{"compound": "LuMoO4", "space_group": "P2/c", "method": "HSE06", "maximum on-site magnetic moment [μ_B]": 0.46, "magnetization [T]": 0.00, "lowest energy among non-FM spin configurations, referenced to FM [meV per magnetic atom]": -8}
{"compound": "TiV6Mo5", "space_group": "Cmmm", "method": "r2SCAN", "remark": "the magnetic order is undecided", "maximum on-site magnetic moment [μ_B]": 0.39, "magnetization [T]": 0.11, "absolute value of the spin polarization at EF [%]": 11, "lowest energy among non-FM spin configurations, referenced to FM [meV per magnetic atom]": 3}
{"compound": "Fe2O3", "space_group": "Imma", "method": "HSE06", "maximum on-site magnetic moment [μ_B]": 4.01, "magnetization [T]": 0.53, "lowest energy among non-FM spin configurations, referenced to FM [meV per magnetic atom]": -269, "measured": "Fe2O3 (α, corundum, R-3c): ordered moment = 5 μB (for Fe); Fe2O3 (γ (maghemite)): saturation magnetisation = 0.503 T (bulk)"}
{"compound": "In23MoAs8Te24", "space_group": "Cm", "method": "r2SCAN+rVV10", "remark": "the magnetic order is undecided", "maximum on-site magnetic moment [μ_B]": 1.75, "magnetization [T]": 0.00, "lowest energy among non-FM spin configurations, referenced to FM [meV per magnetic atom]": -2}
{"compound": "La2CuTiO6", "space_group": "P2_1/m", "method": "HSE06", "maximum on-site magnetic moment [μ_B]": 0.70, "magnetization [T]": 0.00, "lowest energy among non-FM spin configurations, referenced to FM [meV per magnetic atom]": -100}
{"compound": "Mo3Fe3C", "space_group": "Fd-3m", "method": "r2SCAN", "maximum on-site magnetic moment [μ_B]": 2.78, "magnetization [T]": 1.01, "absolute value of the spin polarization at EF [%]": 15, "lowest energy among non-FM spin configurations, referenced to FM [meV per magnetic atom]": 80}
{"compound": "FeRuP3", "space_group": "Pmn2_1", "method": "r2SCAN+rVV10", "maximum on-site magnetic moment [μ_B]": 1.13, "magnetization [T]": 0.00, "absolute value of the spin polarization at EF [%]": 22, "lowest energy among non-FM spin configurations, referenced to FM [meV per magnetic atom]": -66}
{"compound": "NaGdMg2(BF4)8", "space_group": "C2/m", "method": "r2SCAN+rVV10", "remark": "the magnetic order is undecided", "maximum on-site magnetic moment [μ_B]": 6.85, "magnetization [T]": 0.16, "lowest energy among non-FM spin configurations, referenced to FM [meV per magnetic atom]": 0.0}
{"compound": "MnFe2Ga3", "space_group": "C2/m", "method": "r2SCAN", "maximum on-site magnetic moment [μ_B]": 3.30, "magnetization [T]": 0.00, "absolute value of the spin polarization at EF [%]": 0.00, "lowest energy among non-FM spin configurations, referenced to FM [meV per magnetic atom]": -77}
{"compound": "CoVWN4", "space_group": "P3m1", "method": "r2SCAN", "maximum on-site magnetic moment [μ_B]": 2.39, "magnetization [T]": 0.01, "absolute value of the spin polarization at EF [%]": 8, "lowest energy among non-FM spin configurations, referenced to FM [meV per magnetic atom]": -42}
{"compound": "TiCr3Al2", "space_group": "P-3m1", "method": "r2SCAN", "maximum on-site magnetic moment [μ_B]": 3.23, "magnetization [T]": 0.13, "absolute value of the spin polarization at EF [%]": 73, "lowest energy among non-FM spin configurations, referenced to FM [meV per magnetic atom]": -126}
{"compound": "NiCo2SnO6", "space_group": "R3", "method": "r2SCAN+U+rVV10", "maximum on-site magnetic moment [μ_B]": 1.68, "lowest energy among non-FM spin configurations, referenced to FM [meV per magnetic atom]": 4}
{"compound": "K3ZnW2O9", "space_group": "P21/c", "method": "r2SCAN+U", "maximum on-site magnetic moment [μ_B]": 0.78, "magnetization [T]": 0.00, "lowest energy among non-FM spin configurations, referenced to FM [meV per magnetic atom]": -5}
{"compound": "La6Au2N", "space_group": "P2_1/c", "method": "r2SCAN", "remark": "the magnetic order is undecided", "maximum on-site magnetic moment [μ_B]": 0.04, "magnetization [T]": 0.03, "absolute value of the spin polarization at EF [%]": 3}
{"compound": "SnNbSe4", "space_group": "P312", "method": "r2SCAN+rVV10", "remark": "the magnetic order is undecided", "maximum on-site magnetic moment [μ_B]": 0.56, "magnetization [T]": 0.07, "absolute value of the spin polarization at EF [%]": 28}
{"compound": "BaLa2Fe2O7", "space_group": "P4_2/mnm", "method": "r2SCAN+U", "maximum on-site magnetic moment [μ_B]": 3.88, "magnetization [T]": 0.00, "lowest energy among non-FM spin configurations, referenced to FM [meV per magnetic atom]": -264}
{"compound": "Ba7AlTa16O48", "space_group": "P1", "method": "PBEsol", "remark": "the magnetic order is undecided", "maximum on-site magnetic moment [μ_B]": 0.16, "magnetization [T]": 0.01}
{"compound": "Ba3Mn7O10", "space_group": "Pmmm", "method": "r2SCAN+U", "maximum on-site magnetic moment [μ_B]": 4.22, "magnetization [T]": 0.00, "lowest energy among non-FM spin configurations, referenced to FM [meV per magnetic atom]": -81}
{"compound": "Sr2Mn2Co4Ni4Be3Si3As4", "space_group": "I4/mmm", "method": "r2SCAN", "maximum on-site magnetic moment [μ_B]": 3.68, "magnetization [T]": 0.00, "absolute value of the spin polarization at EF [%]": 0.00, "lowest energy among non-FM spin configurations, referenced to FM [meV per magnetic atom]": -467}
{"compound": "MgCr3Se4", "space_group": "Pm-3m", "method": "r2SCAN", "remark": "the magnetic order is undecided", "maximum on-site magnetic moment [μ_B]": 3.67, "magnetization [T]": 0.30, "absolute value of the spin polarization at EF [%]": 34, "lowest energy among non-FM spin configurations, referenced to FM [meV per magnetic atom]": -3}
{"compound": "K16LiV8Mn7H48", "space_group": "P-3m1", "method": "r2SCAN+rVV10", "maximum on-site magnetic moment [μ_B]": 3.79, "magnetization [T]": 0.16, "absolute value of the spin polarization at EF [%]": 100}
{"compound": "EuCuGa2", "space_group": "Cmcm", "method": "r2SCAN+rVV10", "maximum on-site magnetic moment [μ_B]": 6.78, "magnetization [T]": 0.00, "absolute value of the spin polarization at EF [%]": 0.00, "lowest energy among non-FM spin configurations, referenced to FM [meV per magnetic atom]": -5}
{"compound": "ZrTi3C2", "space_group": "P-3m1", "method": "r2SCAN", "maximum on-site magnetic moment [μ_B]": 0.05, "magnetization [T]": 0.06, "absolute value of the spin polarization at EF [%]": 8}
{"compound": "Ca4AgO5", "space_group": "C2/m", "method": "r2SCAN", "remark": "the magnetic order is undecided", "maximum on-site magnetic moment [μ_B]": 0.41, "magnetization [T]": 0.09, "lowest energy among non-FM spin configurations, referenced to FM [meV per magnetic atom]": -4}